Computed values

TiVO₄ (titanium vanadium oxide) (P2₁/m, no. 11), (0 1 0) slab, 5.5 Å film by HISS => maximum site-projected spin moment 0.827 Bohr magnetons
Ca2IrPtO6 (P-3m1), on the lattice of Ba2IrPtO6 by GGA-PBEsol => maximum site-projected spin moment 0.139 Bohr magnetons